First-principles data

With r2SCAN+rVV10, we obtain for cubic Cu3Au(111) deposited on orthorhombic AlGaN2(010) [wurtzite (10-10)] (remark: this method failed a lab check: work of separation) a work per unit area to separate the interface into two free surfaces of 1.88 J m-2.
Calculations on orthorhombic PtF4(100) deposited on trigonal SnS2(0001) with r2SCAN+rVV10 yield a work per unit area to separate the interface into two free surfaces of 0.264 J m-2, a shortest nearest-neighbor distance across the interface of 2.78 Å and a dipole potential step across the interface of 2.50 eV.
With r2SCAN+rVV10, we obtain for Nb(110) on spinel-structured MgAl2O4(001) (remark: this method failed a lab check: a work of adhesion's change between two substrates) a reversible work per unit area to separate the interface into two free surfaces of 0.99 J m-2, a work of adhesion Wad (at most 2γ_metal) of 0.99 J m-2 and a contact angle (CA) of 127 deg.
Calculations on P4/nmm HfSiS(001) on Cm InGa3N4(010) [wurtzite (11-20)] with r2SCAN+rVV10 (remark: this method failed a lab check: work of separation) yield a work per unit area to separate the interface into two free surfaces of 0.41 J m-2.
With r2SCAN+rVV10, we obtain for Fm-3m Ir(110) on F-43m CdTe(110) (remark: this method failed a lab check: work of separation) a work per unit area to separate the interface into two free surfaces of 2.26 J m-2.
With r2SCAN+rVV10, we obtain for rhombohedral Ni3S2(10-11) deposited on cubic LaMg2(100) a work per unit area to separate the interface into two free surfaces of 2.82 J m-2, a shortest nearest-neighbor distance across the interface of 2.40 Å and a ΔΦ (Ni3S2 relative to LaMg2) of 1.78 eV.
Calculations on Fd-3m YIr2(110) on Cc Cu2GeS3(010) with r2SCAN+rVV10 (remark: this method failed a lab check: work of separation) yield a work per unit area to separate the interface into two free surfaces of 2.56 J m-2.
Calculations on R-3m Sr3P2O8(01-15) on I-42d CuGaSe2(103) with r2SCAN+rVV10 yield a work per unit area to separate the interface into two free surfaces of 0.947 J m-2, a shortest nearest-neighbor distance across the interface of 1.97 Å and a dipole potential step across the interface of -1.72 eV.
Calculations on cubic TaN(100) deposited on cubic AgCl(100) with r2SCAN+rVV10 (remark: this method failed a lab check: work of separation) yield a work per unit area to separate the interface into two free surfaces of 1.41 J m-2.
With r2SCAN+rVV10, we obtain for tetragonal Ti5Si4(100) deposited on marcasite-type NiSb2(101) a work per unit area to separate the interface into two free surfaces of 2.38 J m-2, a shortest nearest-neighbor distance across the interface of 2.23 Å and a ΔΦ (Ti5Si4 relative to NiSb2) of -0.875 eV.
Calculations on Ni(001) on orthorhombic perovskite-structured LaInO3(100) with r2SCAN+rVV10 (remark: this method failed a lab check: a work of adhesion's change between two substrates) yield a reversible work per unit area to separate the interface into two free surfaces of 2.05 J m-2, a work of adhesion Wad (at most 2γ_metal) of 2.05 J m-2 and a contact angle (CA) of 107 deg.
Calculations on B2 PrMg(110) deposited on cubic GaAs(110) with r2SCAN+rVV10 (remark: this method failed a lab check: work of separation) yield a work per unit area to separate the interface into two free surfaces of 2.10 J m-2.
Calculations on tetragonal AlInAs2(100) [zincblende (110)] deposited on rhombohedral KSmS2(10-14) with r2SCAN+rVV10 yield a work per unit area to separate the interface into two free surfaces of 0.63 J m-2, a shortest nearest-neighbor distance across the interface of 2.33 Å and a dipole potential step across the interface of 1.63 eV.
With r2SCAN+rVV10, we obtain for cubic Ge(110) deposited on tetragonal CuInS2(110) a reversible work per unit area to separate the interface into two free surfaces of 1.68 J m-2, a distance between the closest film and substrate atoms of 2.33 Å and a potential energy step across the interfacial dipole layer of 0.00 eV.
With r2SCAN+rVV10, we obtain for cubic TiNiSn(110) deposited on tetragonal AgAlSe2(101) a work per unit area to separate the interface into two free surfaces of 1.66 J m-2, a shortest nearest-neighbor distance across the interface of 2.39 Å and a dipole potential step across the interface of -0.140 eV.
With r2SCAN+rVV10, we obtain for rhombohedral AlF3(01-12) deposited on tetragonal Zr3GeO8(001) a work per unit area to separate the interface into two free surfaces of 1.39 J m-2, a shortest nearest-neighbor distance across the interface of 1.90 Å and a dipole potential step across the interface of 2.95 eV.
Calculations on tetragonal MnIr(112) deposited on orthorhombic Sb2S3(101), coincidence cell 2 with r2SCAN+rVV10 (remark: this method failed a lab check: work of separation) yield a work per unit area to separate the interface into two free surfaces of 2.34 J m-2.
Calculations on Pt3Sn(111) on zircon-structured ZrSiO4(101) with r2SCAN+rVV10 (remark: this method failed a lab check: a work of adhesion's change between two substrates) yield a reversible work per unit area to separate the interface into two free surfaces of 1.30 J m-2, a work of adhesion Wad (at most 2γ_metal) of 1.30 J m-2 and a contact angle (CA) of 104 deg.
With r2SCAN+rVV10, we obtain for P4/nmm BiOBr(001) on Fd-3m Ge(100), fit 3 a work per unit area to separate the interface into two free surfaces of 0.336 J m-2, a shortest nearest-neighbor distance across the interface of 2.79 Å and a dipole potential step across the interface of 0.378 eV.
With r2SCAN+rVV10, we obtain for Pm-3m ScAl3(100) on P42/mnm ZnF2(110) (remark: this method failed a lab check: work of separation) a work per unit area to separate the interface into two free surfaces of 1.05 J m-2.
With r2SCAN+rVV10, we obtain for rhombohedral Al2O3(01-12) deposited on tetragonal HgCdTe2(100) [zincblende (110)] a work per unit area to separate the interface into two free surfaces of 0.539 J m-2, a shortest nearest-neighbor distance across the interface of 2.37 Å and a dipole potential step across the interface of -0.0690 eV.
With r2SCAN+rVV10, we obtain for bilayer LiReO2F4 an energy per unit area required to separate the layers of 0.297 J m-2, a tangential interface stiffness (Kt) of 38.2 GPa/nm and a gap between the layers' outermost nuclei of 1.799 Å.
With r2SCAN+rVV10, we obtain for cubic Pd3Sn(100) deposited on tetragonal YSi2(001) a work per unit area to separate the interface into two free surfaces of 4.85 J m-2, a shortest nearest-neighbor distance across the interface of 2.35 Å and a ΔΦ (Pd3Sn relative to YSi2) of 0.51 eV.
Calculations on P63/mmc Pr(0001) on Cmcm V2B3(111) with r2SCAN+rVV10 yield a work per unit area to separate the interface into two free surfaces of 3.27 J m-2, a shortest nearest-neighbor distance across the interface of 2.60 Å and a ΔΦ (Pr relative to V2B3) of -1.45 eV.
With r2SCAN+rVV10, we obtain for hexagonal SrPd5(0001) deposited on tetragonal Sr2ZnN2(001), coincidence cell 2 (remark: this method failed a lab check: work of separation) a work per unit area to separate the interface into two free surfaces of 1.58 J m-2.
Calculations on cubic MgPd(110) deposited on cubic HoTl(110) with r2SCAN+rVV10 yield a work per unit area to separate the interface into two free surfaces of 2.04 J m-2, a shortest nearest-neighbor distance across the interface of 2.69 Å and a ΔΦ (MgPd relative to HoTl) of 0.51 eV.
Calculations on rhombohedral As(0001) deposited on orthorhombic YGe3(010) with r2SCAN+rVV10 yield a work per unit area to separate the interface into two free surfaces of 1.53 J m-2, a shortest nearest-neighbor distance across the interface of 2.86 Å and a ΔΦ (As relative to YGe3) of 1.92 eV.
With r2SCAN+rVV10, we obtain for tetragonal SmSF(001) deposited on perovskite YScO3(001) a work per unit area to separate the interface into two free surfaces of 1.13 J m-2, a shortest nearest-neighbor distance across the interface of 2.26 Å and a dipole potential step across the interface of 1.19 eV.
With r2SCAN+rVV10, we obtain for Fm-3m KH(100) on Fd-3m Si(110), fit 4 a work per unit area to separate the interface into two free surfaces of 0.643 J m-2, a shortest nearest-neighbor distance across the interface of 1.53 Å and a dipole potential step across the interface of -1.88 eV.
With r2SCAN+rVV10, we obtain for hexagonal Zr(10-10) deposited on trigonal Li2ZrF6(10-11) (remark: this method failed a lab check: work of separation) a work per unit area to separate the interface into two free surfaces of 0.89 J m-2.
With r2SCAN+rVV10, we obtain for P63/mmc MoTe2(0001) on I41/a NbO2(100) a work per unit area to separate the interface into two free surfaces of 0.350 J m-2, a shortest nearest-neighbor distance across the interface of 3.26 Å and a dipole potential step across the interface of 0.339 eV.
With r2SCAN+rVV10, we obtain for trigonal Ho2O2Se(01-11) deposited on tetragonal CaHCl(001) a work per unit area to separate the interface into two free surfaces of 0.552 J m-2, a shortest nearest-neighbor distance across the interface of 2.83 Å and a dipole potential step across the interface of 0.0588 eV.